Simulation summary

compound & symmetry & case & method & remark & result \\
\hline
Bi$_{6}$WO$_{12}$ & R$\bar{3}$, rhombohedral & Sn$_\text{Bi}$, in the growth limit that most favours this defect & r2SCAN+rVV10 with HSE06 band edges & - & E$_{form}$ (E$_{F}$ at midgap) 1.08 eV \\
Si$_{0.74}$Al$_{0.26}$O$_{0.447}$N$_{0.949}$ glass & - & - & r2SCAN+rVV10 & a learned potential made the glass & mass density 2.943 g/cc; Young's modulus of elasticity 197.932 GPa; ⟨CN_cation⟩ 4.057; bond length (mean) 1.754 Å; formation energy -1.679 eV/atom \\
Rh(NH3)3Cl3 & P21/m & - & r2SCAN+rVV10 & - & m* of holes at 2° from the normal to (100) 3.1 m₀; hole eff. mass (2° from c) 6.6 m₀; m$_{h}$* (∥ b) 8.0 m₀ \\
Hg$_{2}$SnGeSb$_{3}$P & P1, triclinic & - & GGA-PBEsol & - & theoretical bandgap energy 0.00 eV \\
2H-WS$_{2}$ & P6$_{3}$/mmc, hexagonal & Vac$_\text{S}$ & r2SCAN+rVV10 with HSE06 band edges & - & E$_{ZPL}$ (hole capture, initial charge -1) 1.23 eV; lattice relaxation energy for hole capture by the -1 charge state 0.11 eV; average vibrational quantum for hole capture by a center of charge -1 23 meV; E$_{em}$ (radiative h⁺ capture, initial charge -1) 1.13 eV \\
K$_{3}$AgMn$_{2}$Br$_{8}$ & P$\bar{3}$m1, trigonal & - & HSE06 & - & theoretical bandgap energy 3.66 eV \\
CuPdTeO$_{6}$ & C2/c, monoclinic & - & r²SCAN & - & K/μ 2.40; speed of longitudinal sound waves 5.48 km s⁻¹; v$_{t}$ 2.83 km s⁻¹; mean sound velocity v$_{m}$ 3.17 km s⁻¹; Debye temperature θ$_{D}$ 423 K; minimum lattice contribution to the thermal conductivity 1.2 W m-1 K-1 \\
Hf$_{0.56}$Al$_{0.35}$Si$_{0.09}$O$_{1.111}$N$_{0.476}$ glass & - & - & r2SCAN+rVV10 & a learned potential made the glass; this method failed its lab check; its conductivities tend to be low & Allen-Feldman thermal conductivity at 600 K 0.987 W m-1 K-1 \\